Simulation summary

With r2SCAN, we obtain for tetragonal ZnSrSbF in P4/nmm a dE_g/dP of 7.3 meV/GPa, a calculated derivative of the band gap with respect to ln V of -0.37 eV, a calculated direct band gap deformation potential ∂Eg,dir/∂ln V of -0.37 eV and a bulk modulus of 50.4 GPa. With r2SCAN, we obtain for Cs2AgH3 in C2/c a dE_g/dP of 50.3 meV/GPa, a calculated derivative of the band gap with respect to ln V of -0.55 eV, a calculated direct band gap deformation potential ∂Eg,dir/∂ln V of -1.61 eV and a bulk modulus of 10.9 GPa. With r2SCAN, we obtain for monoclinic Mg2AsO4F in Cc a dE_g/dP of 52.1 meV/GPa, a calculated derivative of the band gap with respect to ln V of -5.66 eV, a calculated direct band gap deformation potential ∂Eg,dir/∂ln V of -5.71 eV and a bulk modulus of 109 GPa. Calculations on rhombohedral HfIn2MgO6 in R3 with r2SCAN yield a dE_g/dP of 31.7 meV/GPa, a calculated derivative of the band gap with respect to ln V of -5.24 eV, a calculated direct band gap deformation potential ∂Eg,dir/∂ln V of -5.26 eV and a bulk modulus of 165 GPa. With r2SCAN, we obtain for monoclinic Ni2ScYSb2 in Pm a dE_g/dP of 4.1 meV/GPa, a calculated derivative of the band gap with respect to ln V of -0.43 eV, a calculated direct band gap deformation potential ∂Eg,dir/∂ln V of -0.41 eV and a bulk modulus of 104 GPa. With r2SCAN, we obtain for tetragonal Hf2Ba3O5S2 in I4/mmm a dE_g/dP of -20.7 meV/GPa, a calculated derivative of the band gap with respect to ln V of 1.93 eV, a calculated direct band gap deformation potential ∂Eg,dir/∂ln V of 1.02 eV and a bulk modulus of 93.1 GPa. Calculations on orthorhombic SrBa2O3 in Fddd with r2SCAN yield a dE_g/dP of -35.2 meV/GPa, a calculated derivative of the band gap with respect to ln V of 2.80 eV, a calculated direct band gap deformation potential ∂Eg,dir/∂ln V of 2.75 eV and a bulk modulus of 79.7 GPa. Calculations on triclinic C6H16CoN10O8 in P-1 with r2SCAN+rVV10 yield a dE_g/dP of -10.9 meV/GPa, a calculated derivative of the band gap with respect to ln V of 0.24 eV, a calculated direct band gap deformation potential ∂Eg,dir/∂ln V of 0.21 eV, a volume dependence of the magnetic moment, ∂ln m/∂ln V of 0.00 and a bulk modulus of 22.3 GPa. Calculations on magnetoplumbite-type lead hexaaluminate with r2SCAN yield a dE_g/dP of 9.0 meV/GPa, a calculated derivative of the band gap with respect to ln V of -1.94 eV, a calculated direct band gap deformation potential ∂Eg,dir/∂ln V of -2.18 eV and a bulk modulus of 216 GPa. With r2SCAN, we obtain for monoclinic MoBa3O6 in C2/m a dE_g/dP of 8.6 meV/GPa, a calculated derivative of the band gap with respect to ln V of -0.84 eV, a calculated direct band gap deformation potential ∂Eg,dir/∂ln V of -1.60 eV and a bulk modulus of 97.7 GPa. With r2SCAN+rVV10, we obtain for Ba5Cd2Sb4O2 in C2/m a dE_g/dP of -24.6 meV/GPa, a calculated derivative of the band gap with respect to ln V of 1.05 eV, a calculated direct band gap deformation potential ∂Eg,dir/∂ln V of 0.02 eV and a bulk modulus of 42.9 GPa. Calculations on rhombohedral Ni3CaCs4F12 in R-3m with r2SCAN+U yield a dE_g/dP of 23.8 meV/GPa, a calculated derivative of the band gap with respect to ln V of -1.23 eV, a calculated direct band gap deformation potential ∂Eg,dir/∂ln V of -1.29 eV, a volume dependence of the magnetic moment, ∂ln m/∂ln V of -0.01 and a bulk modulus of 51.6 GPa. Calculations on tetragonal SnFeZnO4 in P4_122 with r2SCAN+U yield a dE_g/dP of 20.1 meV/GPa, a calculated derivative of the band gap with respect to ln V of -3.25 eV, a calculated direct band gap deformation potential ∂Eg,dir/∂ln V of -3.26 eV, a volume dependence of the magnetic moment, ∂ln m/∂ln V of 0.07 and a bulk modulus of 161 GPa. Calculations on orthorhombic Cr2GeO4F2 in Pnma with r2SCAN+U yield a dE_g/dP of 21.5 meV/GPa, a calculated derivative of the band gap with respect to ln V of -2.62 eV, a calculated direct band gap deformation potential ∂Eg,dir/∂ln V of -2.79 eV, a volume dependence of the magnetic moment, ∂ln m/∂ln V of 0.09 and a bulk modulus of 122 GPa. Calculations on C16H8S3 in Pmn21 with r2SCAN+rVV10 yield a dE_g/dP of -170 meV/GPa, a calculated derivative of the band gap with respect to ln V of 2.15 eV, a calculated direct band gap deformation potential ∂Eg,dir/∂ln V of 0.12 eV and a bulk modulus of 12.6 GPa. Calculations on rhombohedral Ag3SeF in R3 with r2SCAN yield a dE_g/dP of -2.9 meV/GPa, a calculated derivative of the band gap with respect to ln V of 0.12 eV, a calculated direct band gap deformation potential ∂Eg,dir/∂ln V of -2.79 eV and a bulk modulus of 41.0 GPa.